{"compound": "AgCaIrY", "space_group": "P4mm", "method": "r2SCAN", "resistivity–mean free path product along the worst axis [×10⁻¹⁶ Ω m²]": 14.0, "spin polarization of the current [%]": 15}
{"compound": "Al6Cu5Y3", "space_group": "Pmmn", "method": "r2SCAN", "resistivity–mean free path product along the worst axis [×10⁻¹⁶ Ω m²]": 53.0}
{"compound": "Er5Ir4Si10", "space_group": "P4/mbm", "method": "r2SCAN", "resistivity–mean free path product along the worst axis [×10⁻¹⁶ Ω m²]": 47.3}
{"compound": "LaMg6Sc", "space_group": "P4/mmm", "method": "r2SCAN", "resistivity–mean free path product along the worst axis [×10⁻¹⁶ Ω m²]": 17.3}
{"compound": "InMo6Te6", "space_group": "C2/m", "method": "r2SCAN+rVV10", "resistivity–mean free path product along the worst axis [×10⁻¹⁶ Ω m²]": 399}
{"compound": "CrMn2Se4", "space_group": "P-1", "method": "r2SCAN", "resistivity–mean free path product along the worst axis [×10⁻¹⁶ Ω m²]": 241}
{"compound": "Au2CaGa", "space_group": "Pnma", "method": "r2SCAN", "resistivity–mean free path product along the worst axis [×10⁻¹⁶ Ω m²]": 44.2}
{"compound": "Mn5Si", "space_group": "P4/mmm", "method": "r2SCAN", "resistivity–mean free path product along the worst axis [×10⁻¹⁶ Ω m²]": 24.6}
{"compound": "Ag2In7Sr3", "space_group": "R-3m", "method": "r2SCAN", "resistivity–mean free path product along the worst axis [×10⁻¹⁶ Ω m²]": 23.3}
{"compound": "NiAu4Zn3", "space_group": "P4/mmm", "method": "r2SCAN", "resistivity–mean free path product along the worst axis [×10⁻¹⁶ Ω m²]": 10.3}
{"compound": "AlLi4O6Rh", "space_group": "C2", "method": "r2SCAN", "resistivity–mean free path product along the worst axis [×10⁻¹⁶ Ω m²]": 209, "spin polarization of the current [%]": -100}
{"compound": "FeLaSn3", "space_group": "I4mm", "method": "r2SCAN", "resistivity–mean free path product along the worst axis [×10⁻¹⁶ Ω m²]": 26.0, "spin polarization of the current [%]": 39}
{"compound": "MnWZr", "space_group": "Imma", "method": "r2SCAN", "resistivity–mean free path product along the worst axis [×10⁻¹⁶ Ω m²]": 51.6}
{"compound": "C2CrGa2V3", "space_group": "P3m1", "method": "r2SCAN", "resistivity–mean free path product along the worst axis [×10⁻¹⁶ Ω m²]": 55.6}
{"compound": "Mg14AlSb", "space_group": "P-6m2", "method": "r2SCAN", "resistivity–mean free path product along the worst axis [×10⁻¹⁶ Ω m²]": 19.2}
{"compound": "NbTa10", "space_group": "C2/m", "method": "r2SCAN", "resistivity–mean free path product along the worst axis [×10⁻¹⁶ Ω m²]": 6.16}
{"compound": "CuGaMg2", "space_group": "Cmcm", "method": "r2SCAN", "resistivity–mean free path product along the worst axis [×10⁻¹⁶ Ω m²]": 34.1}
{"compound": "AlScZn", "space_group": "Imma", "method": "r2SCAN", "resistivity–mean free path product along the worst axis [×10⁻¹⁶ Ω m²]": 11.9}
{"compound": "Co2Ga3Ir", "space_group": "P4/mmm", "method": "r2SCAN", "resistivity–mean free path product along the worst axis [×10⁻¹⁶ Ω m²]": 33.2}
{"compound": "CuAu14Sb", "space_group": "Amm2", "method": "r2SCAN", "resistivity–mean free path product along the worst axis [×10⁻¹⁶ Ω m²]": 14.4}
{"compound": "BaGaRh", "space_group": "P4/nmm", "method": "r2SCAN+rVV10", "resistivity–mean free path product along the worst axis [×10⁻¹⁶ Ω m²]": 182}
{"compound": "Be2Nb3", "space_group": "P4/mbm", "method": "r2SCAN", "resistivity–mean free path product along the worst axis [×10⁻¹⁶ Ω m²]": 10.8}
{"compound": "Fe4Ga11Mn9", "space_group": "Cmmm", "method": "r2SCAN", "resistivity–mean free path product along the worst axis [×10⁻¹⁶ Ω m²]": 39.1, "spin polarization of the current [%]": -1}
{"compound": "C2TiV", "space_group": "R-3m", "method": "r2SCAN", "resistivity–mean free path product along the worst axis [×10⁻¹⁶ Ω m²]": 10.8}